Zr<sub>2</sub>Lu<sub>3</sub>N<sub>4</sub> (P-3m1) / r2SCAN / DOS within ~0.2 eV of E<sub>F</sub> 0.368 states/eV per atom